First-principles data

* PdSeO4 (palladium selenate) in C2/c, temperature: 600 K: r2SCAN frequency below which phonons contribute 50% of κ_L in 100 nm grains 62 cm-1, frequency below which phonons contribute 90% of κ_L in 100 nm grains 225 cm-1
* Zn3B7O13F in R3c, at 600 K: r2SCAN frequency below which phonons contribute 50% of κ_L in 100 nm grains 83 cm-1, frequency below which phonons contribute 90% of κ_L in 100 nm grains 630 cm-1
* åkermanite-type Ba2CoGe2O7, temperature: 300 K: r²SCAN+U frequency below which phonons contribute 50% of κ_L in 100 nm grains 49 cm-1, frequency below which phonons contribute 90% of κ_L in 100 nm grains 316 cm-1
* CaLaGaO4 (calcium lanthanum gallium oxide) in Pnma, temperature: 600 K: r2SCAN frequency below which phonons contribute 50% of κ_L in 100 nm grains 67 cm-1, frequency below which phonons contribute 90% of κ_L in 100 nm grains 204 cm-1